Crystal & Space group & Case & Theory & Result & experimental value \\
\hline
Y$_{2}$Zn$_{15}$Ga$_{2}$ & R$\bar{3}$m & - & DFT (r2SCAN) & elastic tensor component C$_{11}$ 166 GPa; elastic tensor component C$_{12}$ 52.0 GPa; elastic tensor component C$_{13}$ 51.8 GPa; elastic tensor component C$_{33}$ 196 GPa; elastic tensor component C$_{44}$ 67.2 GPa; elastic tensor component C$_{14}$ 0.8 GPa & - \\
Mg$_{3}$GaN & Pm$\bar{3}$m & - & DFT (r2SCAN) & calculated density 3.37 g/cm^3; signed distance to the hull of all other phases (positive above) 91 meV atom⁻¹; cohesive energy E$_{c}$ 3.00 eV atom⁻¹; electronic DOS g(E$_{F}$) 0.27 per eV per atom & - \\
NbMnGa & Imma & - & DFT (r2SCAN) & ΔE$_{f}$ -0.31 eV atom⁻¹ & - \\
SrCa$_{2}$WN$_{4}$ & Pmn2$_{1}$ & - & DFT (r2SCAN) & high-frequency dielectric constant 4.64; ionic contribution to the dielectric constant 5.23; refractive index n 2.16; optical birefringence 0.028; electronic zero-frequency reflectivity R(0) 0.134; electronic polarizability α$_{e}$ 18.3 Å³ per formula unit & - \\
NbFe6Ga5 & Cmmm & - & BEEF-vdW & volume 12.9 Å3/atom & - \\
Li$_{2}$MgPd$_{2}$Sn$_{2}$ & R$\bar{3}$m & - & DFT (r2SCAN) & minimum Li–Pd interatomic distance 2.66 Å; minimum Pd–Sn interatomic distance 2.72 Å; minimum Mg–Pd interatomic distance 2.83 Å & - \\
KZnP & - & (11$\bar{2}$0)-oriented film, thickness: approx. 10 Å, indexing: ordered cell & DFT (r2SCAN) & calculated band gap 1.38 eV & - \\
K$_{2}$TaNbO$_{6}$ & Fm$\bar{3}$m & - & MACE-MPA-0 (machine-learned potential) & volume 13.2 Å3/atom & - \\
Sr3Au9Sn2 & Immm & - & DFT (r2SCAN) & volume-normalised absorption cross-section of a small spherical particle in water over 400–700 nm 24 μm²/μm³; volume-normalised absorption cross-section of a small spherical particle in water over 700–1350 nm 3.9 μm²/μm³ & - \\
Na$_{5}$VCl$_{8}$ & Cmmm & - & r2SCAN+U+rVV10 shifted to the HSE06 gap & zero-frequency electronic refractive index 1.64; high-frequency dielectric constant 2.68; optical constant n at 589 nm 1.66; static electronic birefringence 0.048; birefringence Δn at 589 nm 0.060; V-number 32 & - \\
ZrWMo$_{2}$Si$_{8}$ & P4/mmm & - & hybrid DFT (HSE06) & calculated band gap 0.00 eV & - \\
NiRh$_{2}$Zn$_{4}$ & I4/mmm & - & DFT (r2SCAN) & Drude plasma energy ħΩ_p 4.12 eV; Fermi-surface rms average of v$_{F}$ 7.35 ×10⁵ m/s; ρ$_{0λ}$ product 21.7 ×10⁻¹⁶ Ω m²; smallest principal plasma frequency 3.50 eV; ω$_{p}$,max 4.39 eV; resistivity scaling figure of merit ρλ for the best axis 19.3 ×10⁻¹⁶ Ω m² & - \\
orthorhombic LaGaO3 & Pnma & - & DFT (r2SCAN) & energy above the convex hull 0.0 meV atom⁻¹; cohesive energy E$_{c}$ 6.02 eV atom⁻¹; calculated density 7.21 g/cm^3 & density = 7.208 g/cm³ (perovskite, from unit-cell volume) \\
Zn$_{2}$SiO$_{4}$ & R$\bar{3}$ & 600 K & DFT (r2SCAN) & median mean free path of heat carriers 29 nm; median heat-carrier speed 2.7 km/s; median lifetime of heat-carrying phonons 8.7 ps & - \\
TlGeSbO6 & P-31c & - & DFT (r2SCAN) & ⟨q$_{Bader}$⟩(Tl) 1.78 e; ⟨q$_{Bader}$⟩(Ge) 2.54 e; ⟨q$_{Bader}$⟩(Sb) 3.07 e; ⟨q$_{Bader}$⟩(O) -1.23 e & - \\
Ca$_{6}$AgGa$_{2}$ & P4$_{2}$/mnm & - & DFT (r2SCAN) & unscreened free-electron (Drude) plasma energy 1.77 eV; smallest principal value of unscreened ħω_p 1.32 eV; lowest plasmon frequency 10.57 eV; −ε$_{1}$/ε$_{2}$ at 633 nm 0.89; solar energy absorption of an opaque layer 34 %; daylight transmittance of a 10 nm film 38 % & - \\